Calculated properties

Formula & Symmetry & Theory & Result & measured \\
\hline
Pd$_{12}$Sb$_7$Sr$_2$ & P$\bar{3}$, trigonal & r²SCAN & resistivity times mean free path along worst axis 27.9 ×10⁻¹⁶ Ω m² & - \\
NaBaBSe3 & C2/m & r²SCAN & r2SCAN gap without the coupling 2.09 eV & - \\
BaCrO$_4$ & Pnma, orthorhombic & HSE & electronic permittivity 3.31; refractive index 1.82; birefringence 0.008; reflectance below the gap 0.084; electronic polarisability 9.59 Å³ per formula unit & refractive index = 1.96 (hashemite, at 589 nm, orthorhombic) \\
F$_5$FrNiPd & Imma, orthorhombic & r2SCAN+U & hole mass (along a) 0.54 m_e; hole mass (along c) 15 m_e; hole mass (along b) 24 m_e & - \\